First-principles data

Formula; Symmetry; System; Method; Phonon thermal conductivity along the a axis [W/(m K)]; Lattice thermal conductivity along [010] [W/(m K)]; κL,c [W/(m K)]
Ag2CdSnTe4; I-42m; at 300 K; r2SCAN+rVV10; 0.98; 0.98; 0.84